Simulation summary

monoclinic silicon carbide (Cm) was studied in DFT (PBE), where its unit cell volume (12 atoms) equals 127.9 Å³.
Within r²SCAN+rVV10, Rb2AlF5 (P4/mmm) is found to have a unit cell volume of 140.5 Å³, a number of formula units Z of 1 and a volume per atom of 17.56 Å³.
monoclinic B1 Cd1 Na1 Se3 (Cc) was studied in r²SCAN+rVV10, where its unit cell volume (Z = 4) equals 565.7 Å³ and its volume per atom equals 23.57 Å³.
Within DFT (r2SCAN), LiV3(BO3)2(CO3)2 (P-1) is found to have a unit cell volume of 180.8 Å³ and a number of atoms in the cell of 20.
SrZrGeO5 (C2/c) was studied in r²SCAN+rVV10, where its volume of the conventional unit cell equals 446.7 Å³, its number of atoms in the cell equals 32 and its volume per atom equals 13.96 Å³.
MgRh2NiC (P4/mmm) was studied in SCAN+rVV10, where its volume of the unit cell equals 60.65 Å³, its number of formula units Z equals 1 and its volume per atom equals 12.13 Å³.
Within PET-OMAD-S (machine-learned potential), rhombohedral C3 Nb2 V2 (R3m) is found to have a conventional cell volume (hexagonal axes, Z = 3) of 229.6 Å³.
Within DFT (r2SCAN), Na7Nb2O9 (P-1) is found to have a volume of the conventional unit cell (Z = 2) of 439.2 Å³.